Computed values

formula; space group; theory; result
ZrNi2P2; I4/mmm, No. 139; r²SCAN; "width of the hyperbolic energy window 0.00 eV; C* 3; CIELAB lightness 77; redness (a*) 0.00; b* value 3; minimum ħω_p over polarizations 3.94 eV"
BaLuTe2; R-3m, No. 166; r2SCAN+rVV10; "width of the hyperbolic energy window 0.00 eV; C* 24; CIELAB lightness 38; redness (a*) 7; b* value -23; minimum ħω_p over polarizations 3.71 eV"
BaPd2P2; P4/mmm, No. 123; r²SCAN; "width of the hyperbolic energy window 0.00 eV; C* 1; CIELAB lightness 63; redness (a*) 0.00; b* value -1; minimum ħω_p over polarizations 3.46 eV"
Li2YS2; P63/mmc; r2SCAN+rVV10; "width of the hyperbolic energy window 0.03 eV; C* 6; CIELAB lightness 60; redness (a*) -6; b* value 2; total solar absorptance of a smooth, flat surface 76 %"